DFT results

According to PBEsol, Cd3HgZn4Se8 (R3m) has a unit cell volume (hexagonal axes, 48 atoms) of 1216 Å³.
At the PBE+U level, Cu2GaAlO4 (C2/m) shows a volume of the conventional unit cell of 175.1 Å³ and a number of atoms in the cell of 16.
According to r2SCAN+rVV10, BiRhSe (P2_13) has a volume of the conventional unit cell of 251.5 Å³ and a number of atoms in the cell of 12.
According to r²SCAN, LiDyO2 (P2_1/c) has a volume of the conventional unit cell (16 atoms) of 206.9 Å³.
According to LDA, SbNbSe4 (Cmmm) has a cell volume V (Z = 2) of 307.1 Å³ and a volume per atom of 25.59 Å³.
At the r²SCAN level, BaHgIn2P2 (R-3m) shows a volume of the unit cell (hexagonal axes, 18 atoms) of 543.8 Å³.
According to SevenNet-0 (machine-learned potential), TaW2VP4 (C2) has a unit cell volume (Z = 2) of 233.7 Å³.
According to r²SCAN, Ga2S2Se (I41md) has a unit cell volume (20 atoms) of 498.4 Å³.
According to r²SCAN, EuIn4 (C2/m) has a conventional cell volume of 553.2 Å³ and a number of atoms in the cell of 20.
At the r²SCAN level, CaY2Ni2Si4 (Cmcm) shows a cell volume V (36 atoms) of 673.2 Å³.
According to r²SCAN, La2AgCu (P4/mmm) has a unit cell volume of 103.5 Å³, a number of formula units Z of 1 and a volume per atom of 25.88 Å³.
According to r2SCAN+U, Tl2CuCoCl6 (Cmc21) has a conventional cell volume (40 atoms) of 946.4 Å³.
According to LDA, B4N3Sb (P-6m2) has a volume of the unit cell of 97.03 Å³, a number of formula units Z of 1 and a volume per atom of 12.13 Å³.
At the r²SCAN level, NbFeSi2 (Pbam) shows a unit cell volume (48 atoms) of 629.8 Å³.
According to r²SCAN, potassium dititanate (C2/m) has a unit cell volume (18 atoms) of 280.3 Å³ and a volume per atom of 15.57 Å³.
At the PBEsol level, MgTi3N4 (Pm-3m) shows a unit cell volume (Z = 1) of 74.64 Å³ and a volume per atom of 9.330 Å³.
According to r2SCAN0, BaBeH2F2 (Pnma) has a unit cell volume (Z = 4) of 306.0 Å³ and a volume per atom of 12.75 Å³.
According to PBEsol, Pd2Au4InSn7 (P1) has a volume of the unit cell of 315.0 Å³ and a number of atoms in the cell of 14.
At the HISS level, Ag2ZnSiSTe3 (Cm) shows a unit-cell volume of 437.2 Å³ and a number of atoms in the cell of 16.
According to r²SCAN, Sr5CaO6 (C2/m) has a volume of the conventional unit cell of 401.0 Å³ and a number of formula units Z of 2.
At the r²SCAN level, MgZn3Pt2O8 (Cmm2) shows a conventional cell volume of 1244 Å³ and a number of formula units Z of 8.
At the r²SCAN level, In5P3As2 (C2) shows a volume of the conventional unit cell of 536.1 Å³ and a number of formula units Z of 2.
At the r²SCAN level, Y2N (P-3m1) shows a cell volume of 63.79 Å³, a number of atoms in the cell of 3 and a volume per atom of 21.26 Å³.
At the SCAN level, NaTaN2 (R-3m) shows a conventional cell volume (hexagonal axes) of 141.1 Å³ and a number of formula units Z of 3.